Simulation summary

crystal & symmetry & case & method & result \\
\hline
rock-salt tantalum carbide & Fm-3m & (100) surface plane, slab: large & DFT (r2SCAN) & adsorption energy of H by r2SCAN -0.03 eV; adsorption energy of OH by r2SCAN -1.034 eV; adsorption energy of H less that of OH by r2SCAN 1.01 eV \\
Pd5Ga2Ge & Pbam & (201) surface, slab: large & DFT (r2SCAN) & adsorption energy of H by r2SCAN -0.38 eV; adsorption energy of S by r2SCAN -1.19 eV; adsorption energy of H less that of S by r2SCAN 0.81 eV \\
CeNi2Cu2Al & Cmmm & (110) surface & DFT (r2SCAN) & adsorption energy of H by r2SCAN -0.91 eV; adsorption energy of CH3 by r2SCAN -0.13 eV; adsorption energy of H less that of CH3 by r2SCAN -0.77 eV \\